Simulation summary

We ran r²SCAN on Rb2Mo3O10 (rubidium trimolybdate) in C2/c, No. 15 and found that its depth of the self-trapped electron's level is 1.80 eV, its electron self-trapping energy is 0.81 eV and its self-trapping energy of an electron on a metal or metalloid is 0.81 eV.